{"formula": "Co2Sb3As", "sg": "P21", "xc": "r²SCAN+rVV10", "unit cell volume [Å³]": 223.8, "number of formula units Z": 2, "volume per atom [Å³]": 18.65}